When O9Si3SrTi [#188] is calculated with r²SCAN, the C11 is 192 GPa, the C12 is 67.2 GPa, the C13 is 88.8 GPa, the C33 is 242 GPa and the C44 is 58.0 GPa.